{"formula": "amorphous Si56Al30P14 oxide", "xc": "r²SCAN+rVV10", "remark": "a learned potential made the glass", "harmonic heat capacity (100 K) [J/(g K)]": 0.265, "harmonic heat capacity (150 K) [J/(g K)]": 0.418, "harmonic heat capacity (200 K) [J/(g K)]": 0.547, "harmonic heat capacity (250 K) [J/(g K)]": 0.655, "harmonic heat capacity (300 K) [J/(g K)]": 0.745, "harmonic heat capacity (400 K) [J/(g K)]": 0.882}
{"formula": "non-crystalline (Ta2O5)0.821(La2O3)0.066(HfO2)0.113", "xc": "r²SCAN+rVV10", "remark": "a learned potential made the glass", "harmonic heat capacity (500 K) [J/(g K)]": 0.345, "harmonic heat capacity (600 K) [J/(g K)]": 0.358}
{"formula": "a-Co66Hf16B18", "xc": "r²SCAN", "remark": "a learned potential made the glass", "harmonic heat capacity (500 K) [J/(g K)]": 0.341, "harmonic heat capacity (600 K) [J/(g K)]": 0.346}
{"formula": "a-Fe78Si13B9", "xc": "r²SCAN", "remark": "a learned potential made the glass", "harmonic heat capacity (500 K) [J/(g K)]": 0.491, "harmonic heat capacity (600 K) [J/(g K)]": 0.498}
{"formula": "amorphous B58Na18Si18Zn6 oxide", "xc": "r²SCAN+rVV10", "remark": "a learned potential made the glass", "harmonic heat capacity (500 K) [J/(g K)]": 1.08, "harmonic heat capacity (600 K) [J/(g K)]": 1.16}
{"formula": "amorphous Sb22Se78", "xc": "r²SCAN+rVV10", "harmonic heat capacity (500 K) [J/(g K)]": 0.278, "harmonic heat capacity (600 K) [J/(g K)]": 0.279}
{"formula": "non-crystalline (La2O3)0.695(HfO2)0.305", "xc": "r²SCAN+rVV10", "remark": "a learned potential made the glass", "harmonic heat capacity (100 K) [J/(g K)]": 0.162, "harmonic heat capacity (150 K) [J/(g K)]": 0.227, "harmonic heat capacity (200 K) [J/(g K)]": 0.270, "harmonic heat capacity (250 K) [J/(g K)]": 0.299, "harmonic heat capacity (300 K) [J/(g K)]": 0.318, "harmonic heat capacity (400 K) [J/(g K)]": 0.341}
{"formula": "amorphous Ga29Sb18Se29S24", "xc": "r²SCAN+rVV10", "remark": "a learned potential made the glass", "harmonic heat capacity (500 K) [J/(g K)]": 0.334, "harmonic heat capacity (600 K) [J/(g K)]": 0.337}